{"compound": "EuGa3(BO3)4", "space_group": "C2, no. 5", "method": "hybrid DFT (HSE06)", "theoretical least direct gap [eV]": 2.86}
{"compound": "molybdenite (MoS2)", "space_group": "P63/mmc, no. 194", "system": "substitutional F on the S site (FS)", "method": "DD-RSH-CAM", "zero phonon line (electron capture at charge +1) [eV]": 0.97, "relaxation energy (electron capture at charge +1) [eV]": 0.35, "mean phonon energy (electron capture at charge +1) [meV]": 18, "lower bound on the Huang Rhys factor (electron capture at charge +1)": 19.2, "classical barrier to nonradiative capture (electron capture at charge +1) [eV]": 0.27, "emission peak if radiative (electron capture at charge +1) [eV]": 0.61}
{"compound": "theta-Al2O3", "system": "substitutional Cd on the Al site (CdAl) (4-fold site), 1 of 16 replaced", "method": "DFT (r2SCAN)", "net spin moment of the cell [μB]": 1, "largest spin moment on one atom [μB]": 0.326}
{"compound": "LaMgIr", "space_group": "Pnma, no. 62", "method": "DFT (r2SCAN)", "unscreened plasma energy of free electrons [eV]": 3.29, "least unscreened plasma energy over polarisations [eV]": 2.86, "lowest plasmon [eV]": 12.48, "sunlight absorbed by an opaque piece [%]": 43, "daylight through a 10 nm film [%]": 22, "width of hyperbolic range [eV]": 0.00}
{"compound": "VMo5Ge2", "space_group": "P-4m2, no. 115", "system": "keeping the TiMo5Ge2 lattice", "method": "DFT-PBEsol", "resistivity at 300 K [μΩ cm]": 22.1}
{"compound": "ordered In0.5Al0.5F3", "space_group": "R-3, no. 148", "system": "calculated at 600 K", "method": "DFT (r2SCAN)", "lattice thermal conductivity (a) [W/(m K)]": 2.8, "lattice thermal conductivity (b) [W/(m K)]": 2.8, "lattice thermal conductivity (c) [W/(m K)]": 3.8}
{"compound": "HfTi3C2S2", "space_group": "P3m1", "method": "DFT (r2SCAN)", "states at Fermi level with spin-orbit coupling [per eV per atom]": 0.20, "cohesive energy with spin-orbit coupling [eV/atom]": 6.56}
{"compound": "B-V2O5", "space_group": "C2/c, no. 15", "method": "DFT (r2SCAN)", "mean phonon frequency (V) [cm-1]": 352, "mean phonon frequency (O) [cm-1]": 457}
{"compound": "Hf4Mo", "space_group": "C2/m", "method": "hybrid DFT (HSE06)", "density of states within about 0.2 eV of the Fermi level [states/eV per atom]": 0.759, "energy relative to the R-3m structure [meV/atom]": 9.48}
{"compound": "Tl2YP2S7", "space_group": "C2/c", "method": "r²SCAN+rVV10", "nearest neighbours (P–S) [Å]": 2.00, "nearest neighbours (Y–S) [Å]": 2.77, "nearest neighbours (Tl–S) [Å]": 3.09}
{"compound": "Hf2TaN2", "space_group": "R-3m, no. 166", "method": "optB86b-vdW", "density of states within about 0.2 eV of the Fermi level [states/eV per atom]": 0.361}
{"compound": "RuCo2IrRh2Al6", "space_group": "Pmm2, no. 25", "system": "Pmm2 ordering, 33% unlike pairs", "method": "DFT (r2SCAN)", "volume [Å³ per atom]": 12.6}